Q: What does a dielectric-dependent hybrid with spin–orbit coupling give for NaTa0.5Nb0.5O3/K0.5Na0.5Ta0.75Nb0.25O3 on SrTiO3(001) (remark: this method failed a lab check: barrier for electrons)?
A: The electron barrier from the first layer into the second is -0.081 eV.

Task: estimate the GGA-PBEsol result for ScInGaTiO₆ (#146).
Answer: net moment 0.07 μB/atom

Q: What does HSE give for SrCa₇Co₆Fe₂O₂₄ (#38)?
A: The calculated gap of one spin is 1.83 eV.

Task: estimate the r²SCAN result for Pd₂MnIn (#123).
Answer: quadrupole coupling size (Mn) 4.08 MHz, highest NQR line (Mn) 1.22 MHz, field gradient Vzz (In) 4.29 ×10²¹ V/m², field gradient's asymmetry (In) 0.00, quadrupole coupling size (In) 80.1 MHz and highest NQR line (In) 13.3 MHz

Q: What does r²SCAN give for TiCu₃Si₃ (#129)?
A: The volume is 13.6 Å³/atom.

Q: What does r²SCAN+D3(BJ)-ATM give for a 2D sheet of Zr₃TaSe₈ (#12) (layer number N = 1)?
A: The cleavage energy is 0.31 J/m2.

Q: What does r²SCAN give for CsTlBeF₄ (#11)?
A: The field gradient Vzz (Be) is 0.125 ×10²¹ V/m², the field gradient's asymmetry (Be) is 0.05, the quadrupole coupling size (Be) is 0.160 MHz and the highest NQR line (Be) is 0.080 MHz.

In experiments on Al2O3 (corundum, R-3c), the density is 4 g/cm³ (ruby). In experiments on Al2O3 (phase not stated), the cohesive energy is 6.33 eV per atom (atomization enthalpy at 298 K, from measured heats, thermochemical cycle).
Q: What does r²SCAN give for Al₂O₃ (alumina) (#15)?
A: The energy above hull is 141 meV/atom, the cohesive energy is 6.31 eV/atom and the density is 2.93 g/cm³.

Q: What does r²SCAN give for Tl₃SrCd₂F₉ (#164)?
A: The mean electron mass is 0.60 m_e.

Task: estimate the GGA-PBEsol result for IrWO₅ (#107).
Answer: spin polarisation near the Fermi level -42.07 %

Task: estimate the HSE result for Be₂PbSiAs₄ (#82) (temperature: 300).
Answer: lattice thermal conductivity along c at 300 K by the Boltzmann equation in HSE06 21.66 W/(m K)

Q: What does r²SCAN give for MgSnF₆ (magnesium hexafluorostannate) (#148)?
A: The calculated band gap is 6.32 eV.

Q: What does r²SCAN+rVV10 give for LaBi₃S₆ (#11) (T = 300 K)?
A: The frequency below which heat is carried in 100 nm grains (50%) is 43 cm-1 and the frequency below which heat is carried in 100 nm grains (90%) is 128 cm-1.

Task: estimate the r²SCAN+rVV10 result for Y₂AgTe (#63).
Answer: plasma frequency 2.74 eV, rms Fermi velocity 3.77 ×10⁵ m/s, resistivity times mean free path 25.8 ×10⁻¹⁶ Ω m², lowest plasma frequency 1.63 eV, highest plasma frequency 3.51 eV and resistivity times mean free path along best axis 16.2 ×10⁻¹⁶ Ω m²

Task: estimate the r²SCAN result for a neutral vacancy on the Sn sublattice in Ti₂Sn₃ (#64) (8e (0.25, 0.02, 0.25), Sn-rich environment).
Answer: unrelaxed formation energy 1.85 eV and change of net moment 0.0 μB

Q: What does WC give for ScSF (#62)?
A: The calculated smallest direct gap is 2.095 eV.

Q: What does HSE give for Al₇P₅As₂ (#160)?
A: The calculated band gap is 1.92 eV.

Q: What does r²SCAN with HSE06 band edges give for Al on the Sn site in BaZn₃Sn₄O₁₂ (#204) (Δμ at the growth limit of lowest defect ΔHf)?
A: The formation energy with Fermi level at valence band top (charge +3) is 0.00 eV, the formation energy with Fermi level at valence band top (charge +2) is 0.57 eV, the formation energy with Fermi level at valence band top (charge 0) is 2.23 eV and the formation energy with Fermi level at valence band top (charge -1) is 3.26 eV.

Task: estimate the r²SCAN result for the (100) surface of Ti5Si4 (P41212) (ending in Si over half a plane of Ti and Ti2Si).
Answer: outer atoms move out from slab middle (Si) 0.05 Å

Q: What does r²SCAN with HSE06 band edges give for In on Zn's site in ZnP2S6 (C2/c) (remark: further charges may be stable)?
A: The transition level above valence band (+1/-1) is 1.84 eV, the transition level below conduction band (+1/-1) is 1.20 eV, the transition level above valence band (-1/-3) is 2.11 eV and the transition level below conduction band (-1/-3) is 0.94 eV.

Task: estimate the LDA result for ordered Zn₀.₂₅Hg₀.₇₅Te (#38) (remark: without LO-TO splitting).
Answer: top optical phonon 179 cm-1

Task: estimate the r²SCAN result for Ca2ScSbO6 (P21/c) (at 600 K).
Answer: frequency below which heat is carried (50%) 82 cm-1 and frequency below which heat is carried (90%) 231 cm-1

Q: What does r²SCAN with spin–orbit coupling give for electrons as charge carriers in AgVF₆ (#132) (remark: The undoped crystal's own electrons and holes change the coefficient by 10 μV/K or more up to 10¹⁹ per cm³ at 900 K, and the second set's often at heavier doping and lower temperature too. Those values, of which some even have their sign reversed, hang on the gap, and on giving electrons and holes the same relaxation time. r2SCAN usually makes a gap too narrow. HSE06 gives these bands a gap of 2.40 eV; The electrons are so heavy that they may hop rather than move in bands, which the calculation assumes)?
A: The Seebeck coefficient at 600 K (doping 1e+18 per cm³) is -890 μV/K, the Seebeck coefficient at 600 K (doping 1e+19 per cm³) is -700 μV/K, the Seebeck coefficient at 600 K (doping 1e+20 per cm³) is -502 μV/K and the Seebeck coefficient at 600 K (doping 1e+21 per cm³) is -303 μV/K.

Task: estimate the r²SCAN with HSE06 band edges result for N on S's site in Mg4CdS5 (I-4m2) (site 4f at 0 0.5 0.65) (remark: further charges may be stable).
Answer: zero phonon line (electron capture at charge 0) 2.66 eV, relaxation energy (electron capture at charge 0) 0.79 eV, mean phonon energy (electron capture at charge 0) 41 meV, lower bound on the Huang Rhys factor (electron capture at charge 0) 19.1, classical barrier to nonradiative capture (electron capture at charge 0) 1.10 eV and emission peak if radiative (electron capture at charge 0) 1.87 eV